{"formula": "AsPSiZn", "sg": "#24", "case": "holes", "xc": "HSE06 + spin-orbit coupling", "thermopower at 600 K for a doping level of 1e+18 cm⁻³ [μV/K]": 596, "thermopower at 600 K for a doping level of 1e+19 cm⁻³ [μV/K]": 401, "thermopower at 600 K for a doping level of 1e+20 cm⁻³ [μV/K]": 222, "thermopower at 600 K for a doping level of 1e+21 cm⁻³ [μV/K]": 94}
{"formula": "Ag3CuS2", "sg": "I41/a", "case": "holes", "xc": "HSE06 + spin-orbit coupling", "thermopower at 600 K for a doping level of 1e+18 cm⁻³ [μV/K]": 765, "thermopower at 600 K for a doping level of 1e+19 cm⁻³ [μV/K]": 566, "thermopower at 600 K for a doping level of 1e+20 cm⁻³ [μV/K]": 368, "thermopower at 600 K for a doping level of 1e+21 cm⁻³ [μV/K]": 170}
{"formula": "η-N3Ta2", "sg": "#62", "case": "holes", "xc": "r2SCAN + spin-orbit coupling", "remark": "The undoped crystal's own electrons and holes change the coefficient by 10 μV/K or more up to 10²¹ per cm³ at 300 K, up to 10²¹ at 600 K and up to 10²¹ at 900 K, and the second set's often at heavier doping and lower temperature too. Those values hang on the overlap, and on giving electrons and holes the same relaxation time. r2SCAN can close a real gap. HSE06 gives these bands no gap", "thermopower at 600 K for a doping level of 1e+18 cm⁻³ [μV/K]": 11, "thermopower at 600 K for a doping level of 1e+19 cm⁻³ [μV/K]": 11, "thermopower at 600 K for a doping level of 1e+20 cm⁻³ [μV/K]": 11, "thermopower at 600 K for a doping level of 1e+21 cm⁻³ [μV/K]": 9}
{"formula": "SSe", "sg": "#5", "case": "holes", "xc": "r2SCAN + spin-orbit coupling", "thermopower at 600 K for a doping level of 1e+18 cm⁻³ [μV/K]": 649, "thermopower at 600 K for a doping level of 1e+19 cm⁻³ [μV/K]": 451, "thermopower at 600 K for a doping level of 1e+20 cm⁻³ [μV/K]": 259, "thermopower at 600 K for a doping level of 1e+21 cm⁻³ [μV/K]": 108}
{"formula": "orthorhombic Bi2Se3", "sg": "#62", "case": "holes", "xc": "HSE06 + spin-orbit coupling", "thermopower at 600 K for a doping level of 1e+18 cm⁻³ [μV/K]": 681, "thermopower at 600 K for a doping level of 1e+19 cm⁻³ [μV/K]": 483, "thermopower at 600 K for a doping level of 1e+20 cm⁻³ [μV/K]": 288, "thermopower at 600 K for a doping level of 1e+21 cm⁻³ [μV/K]": 116}
{"formula": "BaIn2", "sg": "#74", "case": "holes", "xc": "HSE06 + spin-orbit coupling", "thermopower at 600 K for a doping level of 1e+18 cm⁻³ [μV/K]": 2, "thermopower at 600 K for a doping level of 1e+19 cm⁻³ [μV/K]": 2, "thermopower at 600 K for a doping level of 1e+20 cm⁻³ [μV/K]": 4, "thermopower at 600 K for a doping level of 1e+21 cm⁻³ [μV/K]": 15}
{"formula": "La4O7Pd", "sg": "#12", "case": "holes", "xc": "HSE06 + spin-orbit coupling", "thermopower at 600 K for a doping level of 1e+18 cm⁻³ [μV/K]": 745, "thermopower at 600 K for a doping level of 1e+19 cm⁻³ [μV/K]": 547, "thermopower at 600 K for a doping level of 1e+20 cm⁻³ [μV/K]": 348, "thermopower at 600 K for a doping level of 1e+21 cm⁻³ [μV/K]": 151}
{"formula": "B2K2O6Zr", "sg": "#166", "case": "electrons", "xc": "r2SCAN + spin-orbit coupling", "thermopower at 600 K for a doping level of 1e+18 cm⁻³ [μV/K]": -607, "thermopower at 600 K for a doping level of 1e+19 cm⁻³ [μV/K]": -409, "thermopower at 600 K for a doping level of 1e+20 cm⁻³ [μV/K]": -219, "thermopower at 600 K for a doping level of 1e+21 cm⁻³ [μV/K]": -75}
{"formula": "AuO2Rb", "sg": "#63", "case": "holes", "xc": "HSE06 + spin-orbit coupling", "thermopower at 600 K for a doping level of 1e+18 cm⁻³ [μV/K]": 794, "thermopower at 600 K for a doping level of 1e+19 cm⁻³ [μV/K]": 596, "thermopower at 600 K for a doping level of 1e+20 cm⁻³ [μV/K]": 398, "thermopower at 600 K for a doping level of 1e+21 cm⁻³ [μV/K]": 203}
{"formula": "CuSSe2SnY", "sg": "#63", "case": "holes", "xc": "r2SCAN + spin-orbit coupling", "thermopower at 600 K for a doping level of 1e+18 cm⁻³ [μV/K]": 674, "thermopower at 600 K for a doping level of 1e+19 cm⁻³ [μV/K]": 477, "thermopower at 600 K for a doping level of 1e+20 cm⁻³ [μV/K]": 292, "thermopower at 600 K for a doping level of 1e+21 cm⁻³ [μV/K]": 138}
{"formula": "α-Cl2Mg", "case": "holes", "xc": "HSE06 + spin-orbit coupling", "thermopower at 600 K for a doping level of 1e+18 cm⁻³ [μV/K]": 707, "thermopower at 600 K for a doping level of 1e+19 cm⁻³ [μV/K]": 509, "thermopower at 600 K for a doping level of 1e+20 cm⁻³ [μV/K]": 314, "thermopower at 600 K for a doping level of 1e+21 cm⁻³ [μV/K]": 141}
{"formula": "BaNbVO6", "sg": "P3", "case": "electrons", "xc": "r2SCAN + spin-orbit coupling", "remark": "The electrons are so heavy that they may hop rather than move in bands, which the calculation assumes", "thermopower at 600 K for a doping level of 1e+18 cm⁻³ [μV/K]": -861, "thermopower at 600 K for a doping level of 1e+19 cm⁻³ [μV/K]": -662, "thermopower at 600 K for a doping level of 1e+20 cm⁻³ [μV/K]": -464, "thermopower at 600 K for a doping level of 1e+21 cm⁻³ [μV/K]": -267}